Calculated properties

## milotaite (PdSbSe), element: Sb
r2SCAN with spin-orbit coupling results
Sb EFG Vzz: 26.10 10²¹ V/m²
field-gradient asymmetry (Vxx − Vyy)/Vzz at the Sb nucleus: 0.00
¹²¹Sb QCC: 342.7 MHz
max ν_NQR(¹²¹Sb): 102.8 MHz